## Sr8Bi5As [I-4]
PBEsol results
density: 6.19 g/cm³
energy above competing phases: 33 meV/atom
states at Fermi level: 0.77 per eV per atom

## PbCu16Cd7Si8S32 [Cm]
HSE06 results
density: 4.30 g/cm³
energy above competing phases: 5 meV/atom

## orthorhombic PbHfO3 [Pbam]
r2SCAN results
density: 10.22 g/cm³
energy above competing phases: 19 meV/atom
cohesive energy: 6.30 eV/atom

## Mn6Zn2CN [P4/mmm]
r2SCAN results
density: 6.42 g/cm³
energy above competing phases: -7 meV/atom
cohesive energy: 3.72 eV/atom
states at Fermi level: 0.36 per eV per atom

## SrZrP2 [R-3m]
r2SCAN+rVV10 results
density: 4.37 g/cm³
energy above competing phases: -27 meV/atom
cohesive energy: 5.20 eV/atom
states at Fermi level: 0.10 per eV per atom

## Fe69B23Nb8 metallic glass
r2SCAN results
remark: a learned potential made the glass
density: 7.444 g/cm³
mean coordination: 12.08
mean bond length: 2.486 Å
formation energy: 0.001 eV/atom

## RbCeHgO3 [C2/m]
r2SCAN results
density: 6.73 g/cm³
energy above competing phases: 62 meV/atom
cohesive energy: 4.56 eV/atom

## ErCu2Al3 [P6/mmm]
r2SCAN results
density: 6.43 g/cm³
energy above competing phases: -5 meV/atom
states at Fermi level: 0.23 per eV per atom

## AuTl2Sn3 [Cm]
r2SCAN results
density: 9.50 g/cm³
cohesive energy: 2.90 eV/atom
states at Fermi level: 0.35 per eV per atom

## La4Se3SO4 [Cm]
PBEsol results
density: 6.177 g/cm³
mean distance to the nearest neighbour: 2.361 Å
lattice constant a: 5.966 Å
lattice constant b: 13.43 Å
lattice constant c: 5.961 Å
β of the conventional cell: 90.05 °

## Sr8Ir2In [C2/m]
r2SCAN results
remark: elastically unstable
density: 4.98 g/cm³

## Na2Ti3O7 [P21/m]
r2SCAN results
density: 3.47 g/cm³
energy above competing phases: 9 meV/atom
cohesive energy: 6.02 eV/atom
expt.: density = 3.507 g/cm³

## Ag2AcLaSe4 [P2/m]
r2SCAN results
density: 6.911 g/cm³
mean distance to the nearest neighbour: 2.975 Å
lattice constant a: 6.760 Å
lattice constant b: 4.462 Å
lattice constant c: 7.737 Å
β of the conventional cell: 112.5 °

## Mn3As [Cmcm]
r2SCAN results
density: 6.51 g/cm³
energy above competing phases: -2 meV/atom
cohesive energy: 3.41 eV/atom
states at Fermi level: 0.57 per eV per atom

## KHf2Ni2Bi2Sb [P3m1]
r2SCAN results
density: 8.81 g/cm³
cohesive energy: 4.27 eV/atom

## Al2HfS5 [P63mc]
r2SCAN+rVV10 results
density: 3.95 g/cm³
energy above competing phases: 22 meV/atom
cohesive energy: 5.14 eV/atom

## Be3(BO3)2 [R-3c]
r2SCAN results
density: 2.65 g/cm³
energy above competing phases: 324 meV/atom
cohesive energy: 6.19 eV/atom

## AgSc2O2(PO4) [P21]
r2SCAN+rVV10 results
density: 4.61 g/cm³
energy above competing phases: 118 meV/atom
cohesive energy: 6.05 eV/atom

## SiO2 [Ama2]
r2SCAN results
density: 2.21 g/cm³
energy above competing phases: 7 meV/atom
cohesive energy: 6.44 eV/atom
expt.: SiO2 (phase not stated): density = 2.65 g/cm³ (crystalline); SiO2 (quartz, P3121): cohesive energy = 434 kcal/mol, or 6.27 eV per atom

## Sb3As [Pmm2]
r2SCAN+rVV10 results
density: 6.46 g/cm³

## a-ZrO2-Ta2O5 (molar ratio 95.3:4.7)
r2SCAN+rVV10 results
remark: a learned potential made the glass
density: 5.858 g/cm³
Young's modulus: 138.697 GPa
mean coordination of the cations: 6.579
mean bond length: 2.128 Å
formation energy: -3.602 eV/atom

## a-ZnO–SnO2–MgO (58 mol% ZnO, 31 mol% SnO2, 11 mol% MgO)
r2SCAN+rVV10 results
remark: a learned potential made the glass
density: 5.81 g/cm³

## Ti3Te4 [P63/m]
r2SCAN results
density: 5.66 g/cm³
energy above competing phases: -23 meV/atom
cohesive energy: 4.17 eV/atom
states at Fermi level: 0.45 per eV per atom

## BaZrTe3 [Pnma]
r2SCAN results
density: 5.91 g/cm³
energy above competing phases: 11 meV/atom
cohesive energy: 4.38 eV/atom

## BaMo2O4(AsO4)2 [P21/c]
r2SCAN results
density: 4.50 g/cm³
energy above competing phases: -3 meV/atom
cohesive energy: 5.12 eV/atom

## Mg3Ti4N7 [R3]
r2SCAN results
density: 4.46 g/cm³
energy above competing phases: 13 meV/atom
cohesive energy: 5.71 eV/atom
states at Fermi level: 0.16 per eV per atom

## a-Bi2O3–PbO–Ta2O5 (39.8 mol% Bi2O3, 49.6 mol% PbO, 10.5 mol% Ta2O5)
r2SCAN+rVV10 results
remark: a learned potential made the glass
density: 8.25 g/cm³

## TiCuZnSn [Pmmm]
r2SCAN results
density: 7.721 g/cm³
mean distance to the nearest neighbour: 2.798 Å
lattice constant a: 3.903 Å
lattice constant b: 4.009 Å
lattice constant c: 4.061 Å
mean distance from the Sn site to its 12 nearest neighbours: 2.822 Å

## Zn7In2Te9 [R3m]
r2SCAN results
density: 5.79 g/cm³
energy above competing phases: 34 meV/atom
cohesive energy: 2.49 eV/atom
states at Fermi level: 0.06 per eV per atom

## a-As50Te33Ga17
r2SCAN+rVV10 results
remark: a learned potential made the glass
density: 5.18 g/cm³

## amorphous Hf50Si45Ta5 oxide
r2SCAN+rVV10 results
remark: a learned potential made the glass
density: 5.87 g/cm³

## ZnRuF7 [Imma]
r2SCAN+rVV10 results
density: 3.91 g/cm³
energy above competing phases: -2 meV/atom
cohesive energy: 3.79 eV/atom